With r²SCAN, we obtain for ordered BeSn₀.₅Ge₀.₅As₂ [I4̄, no. 82] an average second-order on-site IFC of Be atoms of 121 N/m, an average second-order on-site IFC of Sn atoms of 189 N/m, an average second-order on-site IFC of Ge atoms of 188 N/m and an average second-order on-site IFC of As atoms of 173 N/m. With r²SCAN, we obtain for Ba1 Mn1 S6 Si2 [C2/c, no. 15] an average second-order on-site IFC of Ba atoms of 77 N/m, an average second-order on-site IFC of Mn atoms of 60 N/m, an average second-order on-site IFC of Si atoms of 282 N/m and an average second-order on-site IFC of S atoms of 142 N/m.